Calculated properties

MoI3 [#193], for T = 300 K; r2SCAN+U+rVV10; frequency ω at which the normalized cumulative κ_L of 100 nm grains reaches 50%: 38 cm^-1; frequency ω at which the normalized cumulative κ_L of 100 nm grains reaches 90%: 134 cm^-1